Calculated properties

| Compound | Space group | Functional | Result |
|---|---|---|---|
| ZrPtP2Cl2 | Pm | PBE+D3(BJ) | conventional cell volume 124.7 Å³; number of atoms in the cell 6 |
| orthorhombic NbMoSe4 | Cmm2, orthorhombic | SCAN+rVV10 | unit-cell volume (Z = 2) 257.8 Å³; volume per atom 21.48 Å³ |